DFT results

formula & space group & system & theory & remark & result \\
\hline
Ca1 Ir2 Zr1 & P4/mmm & - & HSE06 hybrid DFT & - & compression modulus 130 GPa \\
Ge1 Mn5 Si2 & Amm2 & - & r2SCAN meta-GGA & - & elastic tensor component C11 313 GPa; elastic tensor component C12 39.6 GPa; elastic tensor component C13 40.6 GPa; elastic tensor component C22 270 GPa; elastic tensor component C23 128 GPa; elastic tensor component C33 272 GPa \\
BaZn2(AsO4)2 & R-3 & - & r2SCAN meta-GGA & - & average partial charge on barium by Bader partitioning 1.70 e; average partial charge on zinc by Bader partitioning 1.42 e; average partial charge on arsenic by Bader partitioning 2.77 e; average partial charge on oxygen by Bader partitioning -1.26 e \\
Ga1 La1 O3 & P4/mbm & - & r2SCAN meta-GGA & - & formation energy from the elements -2.94 eV per atom \\
I6 Mn2 Ni1 & C2/m & - & r2SCAN+U+rVV10 shifted to the HSE06 gap & - & theoretical offset of the absorption onset above the band gap 0.31 eV; photon energy hν at the 10 per micron onset of direct absorption 3.26 eV; α_direct at λ = 589 nm 0.00 per μm; ideal solar cell efficiency for a 0.5 μm thick absorber with direct absorption only 10.5 % \\
NaOH·H2O & Pbca & hole transport & HSE06 + SOC & The holes are so heavy that they may hop rather than move in bands, which the calculation assumes & maximum power factor divided by relaxation time at 300 K 12 ×10¹⁰ W/(m K² s); maximum power factor divided by relaxation time at 600 K 15 ×10¹⁰ W/(m K² s); maximum power factor divided by relaxation time at 900 K 15 ×10¹⁰ W/(m K² s) \\
Ag1 Ni3 Sn3 & Cm & - & BEEF-vdW & - & DOS within ~0.2 eV of EF 0.495 states/eV per atom \\
Y3PtAgAuIn3 & P-6 & - & r2SCAN meta-GGA & - & G-modulus 43.2 GPa; Young's modulus E 112 GPa; transverse contraction ratio 0.30; D_calc 9.13 g/cm3; bulk modulus 91.5 GPa; universal elastic anisotropy index 1.1 \\
C6H10O3N2·H2O & P1 & - & r2SCAN+rVV10 & - & E_above_hull 129 meV/atom; cohesive energy 4.47 eV per atom; D_calc 1.56 g/cm3 \\
(010) Sc1 Zn2 Zr1 surface & Cmcm & 14.0 Å thick film & DFT-LDA & - & E_vac − EF 4.16 eV \\
AgMn(PO4)2 & P21/c & - & r2SCAN+U & - & highest magnetic moment on any atom 2.56 μ_B; volume magnetization μ0M 0.00 T; E(lowest non-FM order) − E(FM) -19 meV per magnetic atom \\
Cu1 Hg1 I6 U1 & C2 & - & HSE06 hybrid DFT & - & theoretical electronic band gap 0.27 eV \\
Ga12 In8 La11 O48 V1 & C2 & - & r2SCANh & - & cell volume per atom 13.4 Å³ per atom \\
Cu4 S4 Zr1 & I-42m & (110) plane strained biaxially by -0.8% & GGA-PBEsol & - & lowest zone-centre optic mode frequency (negative when imaginary) 59.45 cm-1; ⟨ε∞⟩ 9.309; directionally averaged long-wavelength refractive index 3.051 \\
As1 Ni1 Pd1 & P-62m & - & r2SCAN meta-GGA & - & SC gap 0.13 meV; London length λL 60 nm; superconducting coherence length 400 nm; phonon-enhanced Sommerfeld coefficient 6.7 mJ/(K² mol of formula units); Fermi-level density of states g(EF) summed over spin 0.63 per eV per atom; plasma energy ħω_p 4.0 eV \\
Ga1 In1 S1 Se2 Te1 Zn1 & P1 & - & HISS & - & theoretical electronic band gap 2.51 eV \\